Calculations on conduction electrons in 4H-Ge in P6_3/mmc, No. 194 with r2SCAN with spin–orbit coupling (remark: The undoped crystal's own electrons and holes change the coefficient by 10 μV/K or more up to 10¹⁹ per cm³ at 600 K and up to 10¹⁹ at 900 K, and the second set's often at heavier doping and lower temperature too. Those values hang on the gap, and on giving electrons and holes the same relaxation time. r2SCAN usually makes a gap too narrow) yield a Seebeck coefficient at 900 K and a carrier concentration of 1e+18 cm⁻³ of -193 μV/K, a Seebeck coefficient at 900 K and a carrier concentration of 1e+19 cm⁻³ of -262 μV/K, a Seebeck coefficient at 900 K and a carrier concentration of 1e+20 cm⁻³ of -229 μV/K and a Seebeck coefficient at 900 K and a carrier concentration of 1e+21 cm⁻³ of -105 μV/K.
Calculations on TlScSe2 in R-3m with r2SCAN+rVV10 yield a u_rms of Tl along c at 298 K of 0.156 Å, a 298 K rms displacement ⟨u_⊥c²⟩^(1/2) of thallium atoms of 0.144 Å, a u_rms of Sc along c at 298 K of 0.104 Å, a 298 K rms displacement ⟨u_⊥c²⟩^(1/2) of scandium atoms of 0.088 Å, a u_rms of Se along c at 298 K of 0.099 Å and a 298 K rms displacement ⟨u_⊥c²⟩^(1/2) of selenium atoms of 0.090 Å.
Calculations on Ag3AsO4 in C2/c with HSE06 with spin–orbit coupling yield an intrinsic electrical conductivity in the most conductive direction divided by the relaxation time at 900 K of 0.0049 ×10¹⁸ per Ω m s, a second-largest principal value of intrinsic σ/τ at 900 K of 0.0032 ×10¹⁸ per Ω m s and an undoped electrical conductivity normalised by relaxation time τ (third principal axis, 900 K) of 0.0021 ×10¹⁸ per Ω m s.
Calculations on hexagonal FeTaB in P-62m, No. 189 (double counting: fixed, bands: pbesol, kelvin: 600) with PBEsol+DMFT at 600 K with a fixed double counting yield a magnetic-ion character at the poorer band edge in DMFT, set to 0 if gapless or if a wide band determines the gap of 0.00 %.